Simulation summary

| formula | symmetry | system | theory | remark | result | measured |
|---|---|---|---|---|---|---|
| NbSe | P-6m2 | on the lattice of NbS | HSE06 | - | DOS within ~0.2 eV of E$_F$ 0.440 states/eV per atom; Fermi velocity averaged over the Fermi surface 7.232 10⁵ m/s | - |
| CrRu$_5$ | Cmmm | - | r²SCAN | - | DOS within ~0.2 eV of E$_F$ 1.172 states/eV per atom; isotropic shear modulus μ (Hill approximation) 166.9 GPa; Young's modulus E in the Hill approximation 426.9 GPa; Voigt-Reuss-Hill Poisson ratio ν$_{VRH}$ 0.279; v$_L$ (polycrystal) 6.837 km/s; polycrystalline transverse sound velocity 3.788 km/s | - |
| AuCu3Sn4 | P-3m1 | - | r²SCAN | - | DOS within ~0.2 eV of E$_F$ 0.311 states/eV per atom | - |
| CaLaPt$_2$Zn$_2$ | P$\bar{3}$m1 | - | PBEsol | doubtful | DOS within ~0.2 eV of E$_F$ 0.540 states/eV per atom | - |
| Y$_3$CoZn$_2$ | P4/mmm | - | WC | doubtful: the average over energy may be far from the value at the Fermi level itself, and can even change the other way | DOS within ~0.2 eV of E$_F$ 0.762 states/eV per atom | - |
| hexagonal FeGe | P6/mmm | -3% uniaxial strain along [0001] | PBEsol | - | DOS within ~0.2 eV of E$_F$ 0.909 states/eV per atom; spin polarization near the Fermi level -62.75 %; maximum local spin moment 1.246 Bohr magnetons; strain energy 10.52 meV per atom; stress along the uniaxial loading direction (positive for tension) -7.766 GPa | unstrained FeGe (hexagonal, P6/mmm): ordered moment = 1.67 μB (for Fe, 4.2 K) |
| Ni$_2$AuIn$_4$ | - | slab model of the (10$\bar{1}$1) surface, around 7 Å in thickness, indices relative to the ordered structure's axes, outermost In exchanged for Sn | WC | doubtful | DOS within ~0.2 eV of E$_F$ 0.574 states/eV per atom | - |
| Co2FeSi | Fm-3m | +3.6% shear strain between [001] and [110] | optPBE-vdW | doubtful: the average over energy may be far from the value at the Fermi level itself, and can even change the other way | DOS within ~0.2 eV of E$_F$ 1.206 states/eV per atom | - |
| A15 Ta$_3$Au | Pm$\bar{3}$n | (001) biaxial strain, ε$_∥$ = +1%, ε$_⊥$ = 0 | r2SCAN+SOC | - | DOS within ~0.2 eV of E$_F$ 1.285 states/eV per atom; strain energy 5.638 meV per atom; mean in-plane stress (negative in compression) 5.056 GPa | - |
| CrTiZrN$_3$(110) surface | I4mm | t$_{film}$ = 4.3 Å | HSE06 | - | DOS within ~0.2 eV of E$_F$ 0.164 states/eV per atom; spin polarization near the Fermi level -54.15 %; maximum local spin moment 3.086 Bohr magnetons | - |
| TaS | I4$_1$md | - | vdW-DF3-opt2 | - | DOS within ~0.2 eV of E$_F$ 0.495 states/eV per atom; Fermi velocity averaged over the Fermi surface 5.107 10⁵ m/s | - |
| TiCr$_3$C$_2$N$_2$ | C2/m | at the lattice parameters of HfCr$_3$C$_2$N$_2$ | PBEsol | - | DOS within ~0.2 eV of E$_F$ 0.485 states/eV per atom | - |
| BaPt$_3$Ge$_2$ | P6/mmm | - | PBEsol | doubtful | DOS within ~0.2 eV of E$_F$ 0.633 states/eV per atom | - |
| CrFe$_5$Al$_2$ | I4/mmm | uniaxial [001] strain of -2.4% | r²SCAN | doubtful: it relaxed to a cell whose proportions differ from the given one's by over 8% | DOS within ~0.2 eV of E$_F$ 0.536 states/eV per atom; spin polarization near the Fermi level 6.64 %; maximum local spin moment 2.728 Bohr magnetons; orbital magnetic moment μ$_L$ of the most magnetic species 0.049 Bohr magnetons; strain energy 2.280 meV per atom; stress along the uniaxial loading direction (positive for tension) -3.595 GPa | - |
| W$_2$Ru$_5$Ni | Amm2 | (001)-plane biaxial strain: -2% | r2SCAN+SOC | - | DOS within ~0.2 eV of E$_F$ 0.616 states/eV per atom | - |
| Pd2P | Fm-3m | (111) surface, 9.8 Å film | HSE06 | - | DOS within ~0.2 eV of E$_F$ 0.373 states/eV per atom | - |
| CaNi$_2$AgZn$_2$ | P$\bar{3}$m1 | - | r²SCAN | - | DOS within ~0.2 eV of E$_F$ 0.481 states/eV per atom | - |
| BaPdCuGa | R3m | +3% biaxial strain in the (0001) plane | HSE06 | - | DOS within ~0.2 eV of E$_F$ 0.479 states/eV per atom; Fermi velocity averaged over the Fermi surface 6.150 10⁵ m/s; strain energy 20.31 meV per atom; mean in-plane stress (negative in compression) 4.344 GPa | - |
| BaAuCuZn | R3m | - | AM05 | - | DOS within ~0.2 eV of E$_F$ 0.499 states/eV per atom; Fermi velocity averaged over the Fermi surface 6.034 10⁵ m/s | - |
| Li$_6$InSn | P$\bar{6}$m2 | - | AM05 | - | DOS within ~0.2 eV of E$_F$ 0.410 states/eV per atom | - |
| ordered Sn$_2$Ge$_{0.5}$Si$_{0.5}$C | Pm | - | rMS-RPBEl | - | DOS within ~0.2 eV of E$_F$ 0.204 states/eV per atom | - |
| CaAlGe | P$\bar{6}$m2 | - | LDA+SOC | - | DOS within ~0.2 eV of E$_F$ 0.352 states/eV per atom; Fermi velocity averaged over the Fermi surface 6.698 10⁵ m/s | - |
| ordered TiSi$_{0.5}$Ge$_{1.5}$ | Cm | - | HISS+SOC | - | DOS within ~0.2 eV of E$_F$ 0.355 states/eV per atom | - |
| Ti$_3$Pb | I4/mmm | - | LAK | - | DOS within ~0.2 eV of E$_F$ 1.124 states/eV per atom; Fermi velocity averaged over the Fermi surface 2.465 10⁵ m/s | - |
| TaIrPtNi | I$\bar{4}$m2 | - | PBEsol | - | DOS within ~0.2 eV of E$_F$ 0.733 states/eV per atom; Fermi velocity averaged over the Fermi surface 3.384 10⁵ m/s; isotropic shear modulus μ (Hill approximation) 132.4 GPa; Young's modulus E in the Hill approximation 345.5 GPa; elastic modulus C$_{11}$ 402.4 GPa; elastic modulus C$_{12}$ 242.2 GPa | - |
| PtCu2In | P4/mmm | - | LDA | - | DOS within ~0.2 eV of E$_F$ 0.371 states/eV per atom; Fermi velocity averaged over the Fermi surface 7.166 10⁵ m/s | - |
| CaIrAl$_4$Si$_2$ | P4/mmm | +2.4% shear deformation between [100] and [001] | SOGGA | - | DOS within ~0.2 eV of E$_F$ 0.202 states/eV per atom; strain energy 1.967 meV per atom; σ$_{shear}$ 1.480 GPa | - |
| Ti$_2$Te$_3$ | R$\bar{3}$ | (10$\bar{1}$0)-plane biaxial strain: -1.5% | PBEsol | - | DOS within ~0.2 eV of E$_F$ 0.655 states/eV per atom; strain energy 4.249 meV per atom; mean in-plane stress (negative in compression) -1.961 GPa | - |
| Ca$_2$La$_4$CoNi$_3$ | Cm | - | vdW-DF3-opt1 | - | DOS within ~0.2 eV of E$_F$ 0.875 states/eV per atom | - |
| ScPtPd$_2$ | P4/mmm | at 15 GPa | rev-vdW-DF2 | - | DOS within ~0.2 eV of E$_F$ 0.720 states/eV per atom; Fermi velocity averaged over the Fermi surface 3.713 10⁵ m/s | - |
| TaNi6Si | P4/mmm | - | r²SCAN | - | DOS within ~0.2 eV of E$_F$ 0.484 states/eV per atom | - |
| AuSn | Fddd | - | HSE06 | - | DOS within ~0.2 eV of E$_F$ 0.355 states/eV per atom | - |